| formula | space group | system | method | remark | result |
|---|---|---|---|---|---|
| K2Tl2SnCl6 | C2/m | - | HSE06 | - | theoretical band gap 3.48 eV |
| FrCmO2 | #194 | - | r²SCAN | - | theoretical Eg^dir 2.27 eV; theoretical E_gap with SO coupling 1.80 eV |
| NiCoCrO4 | #76 | - | r2SCAN+U | - | average volume per atom 9.8 Å³/atom |
| BaCuZn2 | #160 | - | PBEsol | - | formation energy -0.15 eV per atom |
| thortveitite-type Y2Si2O7 | - | missing O atom, direct coordinates 0 0 0.5, Wyckoff symbol 2c | DD-RSH-CAM | further charges may be stable | E(0/2+) - E_VBM 5.85 eV; E_CBM - E(0/2+) 2.79 eV |
| half-Heusler NiZnSb | - | - | PBEsol+SOC | - | plasma frequency ωp 6.6 eV; rms electron speed at EF 0.86 ×10⁶ m/s; total DOS at the Fermi level (both spins) 0.37 per eV per atom; λe-ph 0.31; transport EPC parameter 0.30; median phonon energy weighted by α_tr²F(ω)/ω 16 meV |
| FeAsP | #31 | - | r2SCAN shifted to the HSE06 gap | - | RI at 589 nm (along a) 4.49; nb(589 nm) 5.35; refractive index at 589 nm for light polarized along c 4.78 |
| LaSbO2Se | #63 | - | r²SCAN | - | effective mass of electrons along the crystallographic c axis 0.42 m0; electron effective mass along the a axis 0.55 m0; me* along b 2.7 m0 |
| CaMgTl2Cl6 | #148 | - | r²SCAN | - | crystal density 4.214 g/cc; mean nearest-neighbour distance 2.667 angstrom; lattice parameter along the a axis 7.322 angstrom; c 17.46 angstrom; average of the 6 shortest interatomic distances from the Ca site 2.705 angstrom |
| Tl4Zn3F10 | #139 | - | r2SCAN+SOC | - | r²SCAN bandgap including SOC 3.96 eV |
| HfCrZn4 | #216 | - | r²SCAN | - | shear modulus G 59.9 GPa; Young's modulus 153 GPa; Poisson's ratio ν 0.28; crystal density 9.14 g/cc; hydrostatic bulk modulus 114 GPa; universal anisotropy index A^U 0.14 |
| Ta2Ir | #139 | - | r²SCAN | - | lowest zone-center optical phonon frequency (negative if imaginary) 110.5 1/cm |
| C12H14CdCl2N2 | #14 | - | r2SCAN+SOC | - | r²SCAN bandgap including SOC 3.76 eV |
| SrCa2RhIn | #123 | - | r²SCAN | - | ωp 3.36 eV; rms Fermi velocity ⟨v_F²⟩^(1/2) 5.31 ×10⁵ m/s; product of resistivity and mean free path 24.5 ×10⁻¹⁶ Ω m²; minimum unscreened plasma frequency 2.95 eV; plasma frequency along the direction where it is highest 4.07 eV; ρλ product along the best axis 16.5 ×10⁻¹⁶ Ω m² |
| Bi2MgMnO6 | #146 | - | r2SCAN+U | - | B0 114 GPa |
| BaSrSn | #216 | - | r²SCAN | - | theoretical band gap 0.52 eV |